First-principles data

| formula | symmetry | system | theory | remark | result |
|---|---|---|---|---|---|
| La3Zn2Ge | P4/mmm | - | SCAN | doubtful: it includes the strain energy of another functional's geometry | E_f -0.48 eV/atom |
| SmOBr (samarium oxybromide) | P4/nmm | at 600 kelvin | r2SCAN+rVV10 | - | phonon thermal conductivity in the a direction inside one 100 nm grain 3.8 W/m·K; lattice contribution to the thermal conductivity along b within one grain of size 100 nm 3.8 W/m·K; c-axis lattice thermal conductivity of a single 100 nm grain 0.69 W/m·K |